Simulation summary

Crystal, Symmetry, Functional, Unit cell volume [Å³], Number of formula units Z
Nb3Co4Ge4, #71, BEEF-vdW, 311.0, 2